DFT results

| formula | symmetry | system | functional | adsorption energy of whole H2O in r2SCAN [eV] |
|---|---|---|---|---|
| TiWNi6 | No. 25 | (010) facet | r²SCAN | -0.94 |